Task: estimate the PBEsol result for InTaSe2 (P-6m2, No. 187).
Answer: E_surf for the lowest-energy termination of the most easily formed face 0.21 J m⁻² and work function ϕ of the energetically favoured termination of the easiest-to-form crystal face 5.35 eV

Task: estimate the r2SCAN+rVV10 result for Sn5SbTe4 (I4/mmm, No. 139).
Answer: E_surf for the lowest-energy termination of the most easily formed face 0.33 J m⁻² and work function ϕ of the energetically favoured termination of the easiest-to-form crystal face 4.46 eV

Task: estimate the r2SCAN result for Ba3MgAu5 (Pmmn, No. 59).
Answer: E_surf for the lowest-energy termination of the most easily formed face 0.35 J m⁻² and work function ϕ of the energetically favoured termination of the easiest-to-form crystal face 1.94 eV